DFT (r2SCAN) gives monoclinic W4TaNbCN5 in Pm a volume of the conventional unit cell of 125.0 Å³ and a number of formula units Z of 1.